First-principles data

formula & symmetry & method & remark & result \\
\hline
CaEuRh2Sn4 & Amm2 & DFT-r2SCAN & - & E_hull 1 meV per atom; atomization energy per atom 4.23 eV per atom; DOS at E_F 0.47 per eV per atom; bare Sommerfeld coefficient 8.96 mJ/(mol K²); volumetric mass density 7.98 g/cm^3; heat of formation with spin-orbit effects included -0.711 eV per atom \\
Fe5Ga3Si2 & Cmcm & DFT-r2SCAN & - & E_hull 54 meV per atom; atomization energy per atom 4.25 eV per atom; DOS at E_F 0.43 per eV per atom; bare Sommerfeld coefficient 10.0 mJ/(mol K²); volumetric mass density 6.87 g/cm^3 \\
Ru3AuAl4 & Pmmm & DFT-r2SCAN & - & E_hull 0.0 meV per atom; atomization energy per atom 5.31 eV per atom; DOS at E_F 0.19 per eV per atom; bare Sommerfeld coefficient 3.52 mJ/(mol K²); volumetric mass density 9.19 g/cm^3; heat of formation with spin-orbit effects included -0.731 eV per atom \\
Pr2Ir3Ge5 & Ibam & DFT-r2SCAN & 4f levels left out & E_hull 0.0 meV per atom; DOS at E_F 0.35 per eV per atom; bare Sommerfeld coefficient 8.2 mJ/(mol K²); volumetric mass density 10.86 g/cm^3; heat of formation with spin-orbit effects included -0.800 eV per atom \\
Y3IrPt2Zn3 & P-62m & DFT-r2SCAN & - & E_hull 14 meV per atom; atomization energy per atom 4.85 eV per atom; DOS at E_F 0.55 per eV per atom; bare Sommerfeld coefficient 11.61 mJ/(mol K²); volumetric mass density 9.96 g/cm^3; heat of formation with spin-orbit effects included -0.909 eV per atom \\
ZrTa5Mo6 & Immm & DFT-r2SCAN & - & E_hull 46 meV per atom; atomization energy per atom 6.74 eV per atom; DOS at E_F 0.80 per eV per atom; bare Sommerfeld coefficient 22.7 mJ/(mol K²); volumetric mass density 12.87 g/cm^3; heat of formation with spin-orbit effects included -0.143 eV per atom \\
Sr2ZnScO5 & Cmc21 & DFT-r2SCAN & - & E_hull 114 meV per atom; atomization energy per atom 5.27 eV per atom; DOS at E_F 0.51 per eV per atom; bare Sommerfeld coefficient 10.80 mJ/(mol K²); volumetric mass density 5.07 g/cm^3 \\
Cu2AsO4 & I41/amd & DFT-r2SCAN & - & E_hull 50 meV per atom; atomization energy per atom 4.10 eV per atom; DOS at E_F 0.40 per eV per atom; bare Sommerfeld coefficient 6.65 mJ/(mol K²); volumetric mass density 5.57 g/cm^3 \\
Ti4CoGe & P4/mcc & DFT-r2SCAN & - & E_hull 105 meV per atom; atomization energy per atom 4.92 eV per atom; DOS at E_F 1.23 per eV per atom; bare Sommerfeld coefficient 17.46 mJ/(mol K²); volumetric mass density 5.73 g/cm^3 \\
TiNb5C4 & C2/m & DFT-r2SCAN & - & E_hull 46 meV per atom; atomization energy per atom 7.39 eV per atom; DOS at E_F 0.38 per eV per atom; bare Sommerfeld coefficient 9.0 mJ/(mol K²); volumetric mass density 7.24 g/cm^3 \\
LaZnTl & P63/mmc & DFT-r2SCAN & - & E_hull 45 meV per atom; atomization energy per atom 2.95 eV per atom; DOS at E_F 0.31 per eV per atom; bare Sommerfeld coefficient 2.22 mJ/(mol K²); volumetric mass density 8.63 g/cm^3; heat of formation with spin-orbit effects included -0.496 eV per atom \\
SrCaPd2 & P4/mmm & DFT-r2SCAN & - & E_hull 67 meV per atom; atomization energy per atom 3.59 eV per atom; DOS at E_F 0.34 per eV per atom; bare Sommerfeld coefficient 3.24 mJ/(mol K²); volumetric mass density 6.03 g/cm^3 \\